{"formula": "CaLaCu", "sg": "I4mm", "xc": "r2SCAN+rVV10", "energy above the convex hull [meV per atom]": 86, "atomisation energy per atom [eV/atom]": 3.54, "total DOS at the Fermi energy [per eV per atom]": 0.98, "unenhanced Sommerfeld coefficient γ [mJ/(mol K²)]": 6.90, "volumetric mass density [g/cc]": 4.67}
{"formula": "ZnPtNiSc", "sg": "I-4m2", "xc": "r²SCAN", "energy above the convex hull [meV per atom]": 52, "atomisation energy per atom [eV/atom]": 4.69, "total DOS at the Fermi energy [per eV per atom]": 0.33, "unenhanced Sommerfeld coefficient γ [mJ/(mol K²)]": 3.12, "volumetric mass density [g/cc]": 10.35, "formation energy E_f calculated with spin–orbit coupling (SOC) [eV/atom]": -0.723}
{"formula": "Ga3La3Si2", "sg": "Cmcm", "xc": "r²SCAN", "energy above the convex hull [meV per atom]": 62, "atomisation energy per atom [eV/atom]": 4.47, "total DOS at the Fermi energy [per eV per atom]": 0.58, "unenhanced Sommerfeld coefficient γ [mJ/(mol K²)]": 10.96, "volumetric mass density [g/cc]": 5.85}
{"formula": "NiMgSc2", "sg": "P4/mmm", "xc": "r²SCAN", "energy above the convex hull [meV per atom]": 13, "atomisation energy per atom [eV/atom]": 3.87, "total DOS at the Fermi energy [per eV per atom]": 0.73, "unenhanced Sommerfeld coefficient γ [mJ/(mol K²)]": 6.84, "volumetric mass density [g/cc]": 3.65}
{"formula": "BaAgAlSn2", "sg": "I-4m2", "xc": "r²SCAN", "energy above the convex hull [meV per atom]": 43, "atomisation energy per atom [eV/atom]": 3.40, "total DOS at the Fermi energy [per eV per atom]": 0.22, "unenhanced Sommerfeld coefficient γ [mJ/(mol K²)]": 2.60, "volumetric mass density [g/cc]": 6.24, "formation energy E_f calculated with spin–orbit coupling (SOC) [eV/atom]": -0.392}
{"formula": "ordered Hf0.75Ti0.25C", "sg": "Cmmm", "xc": "r²SCAN", "energy above the convex hull [meV per atom]": 39, "atomisation energy per atom [eV/atom]": 7.80, "total DOS at the Fermi energy [per eV per atom]": 0.12, "unenhanced Sommerfeld coefficient γ [mJ/(mol K²)]": 0.54, "volumetric mass density [g/cc]": 10.98, "formation energy E_f calculated with spin–orbit coupling (SOC) [eV/atom]": -1.022}
{"formula": "GaNi9Si2", "sg": "P4/mmm", "xc": "r²SCAN", "energy above the convex hull [meV per atom]": 0.0, "atomisation energy per atom [eV/atom]": 4.89, "total DOS at the Fermi energy [per eV per atom]": 0.61, "unenhanced Sommerfeld coefficient γ [mJ/(mol K²)]": 17.3, "volumetric mass density [g/cc]": 8.52}
{"formula": "ZnSrIO6", "sg": "P312", "xc": "r²SCAN", "energy above the convex hull [meV per atom]": 68, "atomisation energy per atom [eV/atom]": 3.67, "total DOS at the Fermi energy [per eV per atom]": 0.59, "unenhanced Sommerfeld coefficient γ [mJ/(mol K²)]": 12.51, "volumetric mass density [g/cc]": 4.97, "formation energy E_f calculated with spin–orbit coupling (SOC) [eV/atom]": -1.264}
{"formula": "In2ZnCa8", "sg": "C2/m", "xc": "r²SCAN", "energy above the convex hull [meV per atom]": 10, "atomisation energy per atom [eV/atom]": 2.40, "total DOS at the Fermi energy [per eV per atom]": 0.39, "unenhanced Sommerfeld coefficient γ [mJ/(mol K²)]": 10.2, "volumetric mass density [g/cc]": 2.83}
{"formula": "SnCa", "sg": "Cmcm", "xc": "r²SCAN", "energy above the convex hull [meV per atom]": 10, "atomisation energy per atom [eV/atom]": 3.41, "total DOS at the Fermi energy [per eV per atom]": 0.39, "unenhanced Sommerfeld coefficient γ [mJ/(mol K²)]": 1.84, "volumetric mass density [g/cc]": 4.35, "formation energy E_f calculated with spin–orbit coupling (SOC) [eV/atom]": -0.742}
{"formula": "YSc2Ag", "sg": "Immm", "xc": "r²SCAN", "energy above the convex hull [meV per atom]": 62, "atomisation energy per atom [eV/atom]": 3.86, "total DOS at the Fermi energy [per eV per atom]": 1.32, "unenhanced Sommerfeld coefficient γ [mJ/(mol K²)]": 12.48, "volumetric mass density [g/cc]": 4.85}
{"formula": "Ni3Ce", "sg": "P6_3/mmc", "xc": "r²SCAN", "energy above the convex hull [meV per atom]": 0.0, "atomisation energy per atom [eV/atom]": 4.81, "total DOS at the Fermi energy [per eV per atom]": 0.91, "unenhanced Sommerfeld coefficient γ [mJ/(mol K²)]": 8.56, "volumetric mass density [g/cc]": 9.28}